Computed values

Q: What does r²SCAN+rVV10 give for W(110) on a ZnO(11−20) substrate (remark: this method failed a lab check: a work of adhesion's change between two substrates)?
A: The ideal work of separation is 2.48 J m⁻², the interfacial work of adhesion (bounded above by 2γ of the metal) is 2.48 J m⁻² and the Young contact angle θ<sub>Y</sub> is 112 deg.

Task: estimate the r²SCAN+rVV10 result for R-3m Cs2O(0001) on I4/mmm Sr4As2O(001).
Answer: ideal work of separation 0.254 J m⁻², shortest film–substrate distance 3.87 Å and interface dipole barrier -0.468 eV

Task: estimate the r²SCAN+rVV10 result for a Ba<sub>2</sub>PdF<sub>6</sub>(100) (Cmce)/RbO(001) (Immm) stack.
Answer: ideal work of separation 0.45 J m⁻², shortest film–substrate distance 2.77 Å and interface dipole barrier 3.64 eV

Task: estimate the r²SCAN+rVV10 result for a SrZrO<sub>3</sub>(010) (Pnma)/PbS(100) (Fm-3m) stack.
Answer: ideal work of separation 1.30 J m⁻², shortest film–substrate distance 2.68 Å and interface dipole barrier -0.65 eV

Task: estimate the r²SCAN+rVV10 result for a CuGaTe<sub>2</sub>(110) (I-42d)/InAs(110) (F-43m) stack.
Answer: work of separation W<sub>sep</sub> 1.16 J m⁻², shortest cross-interface distance d<sub>min</sub> 2.35 Å and interface dipole potential step 0.09 eV

Task: estimate the r²SCAN+rVV10 result for Mo(110) on a MoN(10−10) substrate.
Answer: ideal work of separation 4.04 J m⁻², interfacial work of adhesion (bounded above by 2γ of the metal) 4.04 J m⁻², Young contact angle θ<sub>Y</sub> 78.6 deg and interfacial separation 1.62 Å

Task: estimate the r²SCAN+rVV10 result for a HfC(100) (Fm-3m)/Ba<sub>3</sub>As<sub>14</sub>(010) (P2<sub>1</sub>/c) stack, coincidence cell 2 (remark: this method failed a lab check: work of separation).
Answer: ideal work of separation 0.659 J m⁻²

Task: estimate the r²SCAN+rVV10 result for a SnO<sub>2</sub>(100) (P4<sub>2</sub>/mnm)/MgBr<sub>2</sub>(0001) (P-3m1) stack.
Answer: ideal work of separation 0.241 J m⁻², shortest film–substrate distance 3.19 Å and interface dipole barrier 0.466 eV